DFT results

Compound & Space group & Theory & Remark & Result \\
\hline
LaGaO3 & P4/mbm & r²SCAN & - & cell volume V 117.5 Å³; number of atoms in the cell 10; volume per atom 11.75 Å³ \\
brookite titanium(IV) oxide & - & r²SCAN & - & cell volume V 258.5 Å³; number of atoms in the cell 24 \\
Zn2GeTe4 & I-42m & PBEsol & - & cell volume V 416.1 Å³; number of formula units Z 2; volume per atom 29.72 Å³ \\
Al8GaInAs10 & Cm & PET-MAD-S 1.6 (machine-learned potential) & - & cell volume V 936.5 Å³; number of atoms in the cell 40 \\
AuCd2TlS4 & I4/m & r²SCANh & - & cell volume V (16 atoms) 380.0 Å³ \\
ZnCuMg4 & I422 & PET-OMat-S (machine-learned potential) & - & cell volume V (12 atoms) 226.8 Å³ \\
Rb2FCl & R-3m & PBEsol+D3 & - & cell volume V (hexagonal axes) 330.0 Å³; number of formula units Z 3; volume per atom 27.50 Å³ \\
Sb4Te4SeS3 & P1 & PBEsol & - & cell volume V 339.7 Å³; number of formula units Z 1 \\
GaMo2ScB4 & Pmmm & r²SCAN & - & cell volume V (8 atoms) 84.24 Å³; volume per atom 10.53 Å³ \\
Ta3ZrSi4 & Pm & PBEsol & - & cell volume V 124.3 Å³; number of atoms in the cell 8; volume per atom 15.53 Å³ \\
Sn3ScMg2 & Cmmm & r²SCAN & - & cell volume V (12 atoms) 275.1 Å³ \\
orthorhombic LaScO3 & Pnma & rVV10 & - & cell volume V 273.2 Å³; number of atoms in the cell 20 \\
BiLiSb2 & P-3m1 & PBEsol & - & cell volume V (4 atoms) 104.2 Å³; volume per atom 26.04 Å³ \\
Ti2HfInN4 & P2/m & r²SCAN & - & cell volume V 87.16 Å³; number of atoms in the cell 8 \\
Zn3HgSTe3 & R3m & MS-B86bl & doubtful: the cell isn't fully relaxed & cell volume V (hexagonal axes) 677.0 Å³; number of formula units Z 3 \\
CdAg2Sc & Fm-3m & revTPSS & - & cell volume V 295.7 Å³; number of atoms in the cell 16 \\